Calculated properties

HSE06 predicts that HKO3S (P-1, #2) has a cell volume of 170.7 Å³ and a number of formula units Z of 2. LDA predicts that CdHgMgTe4Zn (I-4, #82) has a cell volume of 502.9 Å³, a number of atoms in the cell of 16 and a volume per atom of 31.43 Å³. LDA gives LuRu2Si2 (I4/mmm, #139) a cell volume (Z = 2) of 155.6 Å³. LDA predicts that GaPtSc (P-6m2, #187) has a cell volume (3 atoms) of 48.69 Å³.